First-principles data

hybrid DFT (HSE06) gives triclinic As2F12Mn (P-1, #2) a computed minimum vertical gap between the valence and conduction bands of 5.43 eV. DFT (r2SCAN) gives monoclinic Pt5Rh5W2 (C2/m, #12) a ΔHf of -0.24 eV atom⁻¹. hybrid DFT (HSE06) gives Ba2CuAgSb2 (P-3m1) (2 + 2 superlattice) a ΔHf of -0.89 eV atom⁻¹. DFT (r2SCAN) predicts that Zn5Ga2Al12 (Immm) has a volume-normalized absorption cross section of a small nanosphere in water (400–700 nm) of 4.0 μm²/μm³ and a volume-normalized absorption cross section of a small nanosphere in water (700–1350 nm) of 1.4 μm²/μm³. r2SCAN+rVV10 with HSE06 band edges predicts that the F-43m GaAs (100)/Pnma CaSnO3 (010) heterojunction, coincidence cell 3 has an Ev(GaAs) - Ev(CaSnO3) of 2.92 eV and an Ec(GaAs) - Ec(CaSnO3) of 0.0206 eV. r2SCAN with independent particles and G0W0's gap, at 589 nm predicts that AlSbO4 (Cmmm) (gap: G0W0, wavelength: 589, thickness: 500) has a refractive index at 589 nm (for photon energies below the direct gap) of 1.84 and a birefringence at 589 nm (if below the direct band gap) of 0.072. r2SCAN+rVV10 gives As2P (Cm) a shear modulus of 21.2 GPa, a Young's modulus E of 51.6 GPa, a Poisson's ratio of 0.22, a volumetric mass density of 4.36 g cm⁻³, a B of 24.2 GPa and a universal anisotropy index A^U of 3.2. r2SCAN+rVV10 and PBEsol+U predicts that orthorhombic As2FeO (Pmc2_1, #26) has a static dielectric constant ε0 of 12.1. DFT (r2SCAN) predicts that ScZrCu2 (P4/mmm) has an atomic volume of 17.1 Å³/atom. DFT (r2SCAN) gives tetragonal BaInSn2Zn (I-4m2, #119) a D(EF) of 0.23 per eV per atom. r2SCAN+rVV10 predicts that monoclinic BiCmCl6 (C2, #5) has an atomic volume of 31.3 Å³/atom. r2SCAN+rVV10 gives Fm-3m Pd (110)/Pnma Ru2Si (001) a work of separation W_sep of 4.59 J m-2, a shortest nearest-neighbour distance across the interface of 2.46 angstrom and a ΔΦ (Pd relative to Ru2Si) of 0.227 eV. r2SCAN+rVV10 gives Pnma Ni2Si (101)/Pa-3 PdAs2 (111) a work of separation W_sep of 2.63 J m-2, a shortest nearest-neighbour distance across the interface of 2.28 angstrom and a ΔΦ (Ni2Si relative to PdAs2) of 0.45 eV. r2SCAN+rVV10 gives SbO2 (Fd-3m) a magnetic moment per atom of 0.00 μ_B/atom. DFT (r2SCAN) predicts that the (100) surface of Sc6GeS4 (Cmcm) (ending in Sc6GeS4 over Sc6GeS4) has a S surface-atom displacement along the outward normal, referenced to the slab center of 0.07 angstrom and a Ge surface-atom displacement along the outward normal, referenced to the slab center of -0.01 angstrom. hybrid DFT (HSE06) gives C8H12Cl2CuN6 (P21/c) a computed Eg of 3.58 eV. r2SCAN+rVV10 with HSE06 band edges predicts that a substitutional In impurity at the Cd site in tetragonal Ag2CdS4Sn (I-42m, #121) (defect formation energy minimized over growth conditions) has a defect formation enthalpy with the Fermi energy at midgap of 0.32 eV. r2SCAN+rVV10 with HSE06 band edges gives a P6_3/mmc Re (10-10)/C2/c SrAl4O7 (100) stack (remark: this method failed a lab check: a barrier's change between two metals on one substrate) an n-type SBH of 1.53 eV and a p-type SBH of 4.06 eV. DFT (PBEsol) gives tetragonal AgGaNi2 (I4/mmm, #139) a bulk modulus K of 173 GPa. r2SCAN+rVV10 gives rhombohedral AsAtPb2 (R-3m, #166) an avg. Bader vol. (Pb) of 28.3 Å3, an avg. Bader vol. (As) of 30.9 Å3 and an avg. Bader vol. (At) of 45.9 Å3. DFT (r2SCAN) predicts that CuAl2-type FeSn2 has a ΔHf of 0.12 eV atom⁻¹. DFT (r2SCAN) predicts that Ta4Ru2NiAl9 (P4mm) has a ΔHf of -0.28 eV atom⁻¹. DFT (r2SCAN) gives tetragonal ordered Cs0.5K1.5Te (P-4m2, #115) a volumetric mass density of 2.819 g cm⁻³, an average nearest-neighbor distance of 3.619 angstrom, a lattice constant a of 5.949 angstrom, a lattice constant c of 8.411 angstrom and a mean bond length between the Te site and its 8 nearest neighbours of 3.644 angstrom. DFT (r2SCAN) predicts that tetragonal ClGdTe (P4/nmm, #129) has a mh* (harmonic average over directions) of 0.323 m_e, a polycrystalline shear modulus in the Voigt-Reuss-Hill approximation of 32.81 GPa, a polycrystalline Young's modulus (Hill) of 84.30 GPa, a second-order elastic constant C11 of 96.95 GPa, a second-order elastic constant C12 of 54.49 GPa and a second-order elastic constant C13 of 40.27 GPa. DFT (r2SCAN) predicts that cubic Cl6Cs2IrLi (Fm-3m, #225) has a polycrystalline shear modulus in the Voigt-Reuss-Hill approximation of 11.64 GPa, a polycrystalline Young's modulus (Hill) of 30.26 GPa, a Poisson's ratio from the Hill-averaged bulk and shear moduli of 0.300, a longitudinal sound velocity vl (polycrystalline) of 3.062 km s⁻¹ and a transverse wave speed cT in a polycrystalline solid of 1.637 km s⁻¹. WC predicts that rhombohedral GaO3Sc (R-3c, #167) has a mh* (harmonic average over directions) of 1.020 m_e. r2SCAN+rVV10 gives Cs2W3Mo3Te3Se3 (P-6) (temperature: 300) a lattice thermal conductivity along the most conductive direction at 300 K (BTE, r2SCAN) of 5.06 W m-1 K-1, a directionally averaged lattice thermal conductivity κl at 300 K for a monoisotopic composition (Peierls–Boltzmann equation, r2SCAN) of 2.04 W m-1 K-1, a τ_4ph⁻¹/τ_tot⁻¹ for heat-carrying modes (r2SCAN-BTE, T = 300 K) of 9.9 %, a phonon MFP at 50% of cumulative κL at 300 K from the Boltzmann transport equation with r2SCAN of 17.5 nm, a BTE-calculated LTC along the a axis at 300 K using r2SCAN of 0.42 W m-1 K-1 and a lattice thermal conductivity along the b axis at 300 K (BTE, r2SCAN) of 0.42 W m-1 K-1. DFT (r2SCAN) predicts that Cu4MnSi2S7 (C2) (at 300 K) has a κL,a of 4.8 W m-1 K-1, a lattice thermal conductivity along [010] of 4.2 W m-1 K-1 and a lattice thermal conductivity κl in the c direction of 4.4 W m-1 K-1. DFT (r2SCAN) predicts that tetragonal AgSrTe2 (P4/nmm, #129) has a shear modulus of 12 GPa and a Young's modulus E of 33 GPa. CHGNet 0.3.0 (machine-learned potential) gives hexagonal CuSnU (P6_3/mmc, #194) (ε_biax = +3% in the (0001) plane) an atomic volume of 20.0 Å³/atom. DFT (r2SCAN) gives trigonal Ni2RhSb6 (P-31m, #162) an antimony 5p occupation number per atom of 3.3 and a Sb 5p-band center vs. EF (occupied states) of -3.17 eV. hybrid DFT (HSE06) predicts that a substitutional S impurity at the O site neighboring a substitutional Al impurity at the Zn site in OZn (remark: shallow levels aren't counted) has an only thermodynamically stable charge state of 1 e.